DFT results

Crystal, Symmetry, Method, Remark, Total magnetic moment per formula unit [μB]
Cu2CoCl4, I-42m, DFT-HSE06, other calculations of this phase find no net moment, 3.00
NdYBI2Br6, P1, DFT-r2SCAN, 4f moments left out, 0.00
NaYI2F2, Pmma, HSE06+D3, -, 0.00
NaGeIrO5, C2/c, r²SCAN+rVV10, -, 1.29
FePtPd2Ni2, C2, DFT-PBE, another spin order may be lower, 5.34
Ba4PbBi3O12, R-3, r²SCAN+rVV10, -, 0.00
MnCo2Fe9, P4/mmm, DFT-PBEsol, doubtful; another spin order may be lower, 4.16
Y6Pt7Zn, R-3, DFT-r2SCAN, -, 0.00
KNaZn2P2, Pmma, rev-vdW-DF2, -, 0.00
AuInHfO5, P1, DFT-r2SCAN, -, 0.00
Ca2TiSnO6, P2_1/c, DFT-r2SCAN, -, 0.00
SrNi2O6, P-31m, DFT-HSE06, another spin order may be lower, 2.00
HfVAsP, Imm2, DFT-r2SCAN, another spin order may be lower, 0.95
LuAgF4, P3, DFT-HSE06, -, 0.00
Tl3BiAs2, R3m, DFT-r2SCAN, -, 0.00
Zn2SiSe4, I-42m, r²SCAN+rVV10, -, 0.00
Na4CuPdF8, P-1, PBEsol+U, another spin order may be lower, 1.00
LiMnF3, R-3c, DFT-r2SCAN, not the ground state, 5.0
VMnN, I41md, DFT-PBE, doubtful; another spin order may be lower, 1.02
CaYAlTiO6, P-1, DFT-r2SCAN, -, 0.00
Sr2CdNpO6, P21/c, DFT-r2SCAN, -, 0.00
Fe7TiO12, C2/m, r²SCAN+U, -, 14.0
YInW2N6, I-4m2, DFT-r2SCAN, -, 0.00
EuNi2Ge2, I4/mmm, revPBE, other calculations of this phase find no net moment, 6.90
K5Sc6Zr12O12N12, C2/m, DFT-r2SCAN, -, 0.00
Cu4TiSe4, P-43m, DFT-r2SCAN, -, 0.00
CsMg4Sb3, P4/mmm, r²SCAN+rVV10, -, 0.00
Np2Rh2In, P4/mbm, optPBE-vdW, other calculations of this phase find no net moment, 6.91
Bi2Si2O7, C2/m, DFT-HSE06, -, 0.00
alpha′-FeCo, -, DFT-r2SCAN, -, 4.8
Cr2F7, Imma, DFT-r2SCAN, -, 0.00
Ca3Ni9Zn4In2, Cmmm, DFT-r2SCAN, -, 0.00